tetragonal KSb₄F₁₃(110) [I-4], half a plane of K termination above F, from the bulk band edges / DFT-r2SCAN / surface ionisation energy: 7.60 eV
MgSc₂S₄ thiospinel(110), half a plane of S termination above half a plane of Sc, half a plane of S and MgScS₂, from the bulk band edges / DFT-HSE06 / surface ionisation energy: 6.87 eV
monoclinic Bi₂Te₃(001) [C2/m], 2 Te termination above Bi, from the bulk band edges / DFT-HSE06 / surface ionisation energy: 5.31 eV [lab value: Bi2Te3 (R-3m): surface ionisation energy = 5.3 eV (photoemission threshold)]
orthorhombic La₂Zn₂O₅(010) [Pnma], ZnO termination above O, from the bulk band edges / DFT-HSE06 / surface ionisation energy: 5.37 eV